We ran r2SCAN on V2Se5 (space group C2/c) (remark: another spin order may be lower) and found that its total spin moment is 4.00 μB/formula unit.